crystal & theory & work of separation (WoS) [J m-2] & shortest interatomic distance across the interface [Å] & contact potential difference [eV] \\
\hline
P-6m2 WN(0001) on P63/mmc Ta4AlC3(0001) & r²SCAN+rVV10 & 6.11 & 2.65 & 0.529 \\